Simulation summary

DFT (r2SCAN) gives Ag2MgF8 in P21/c (at 300 K) a frequency below which heat is carried (50%) of 44 cm-1 and a frequency below which heat is carried (90%) of 157 cm-1.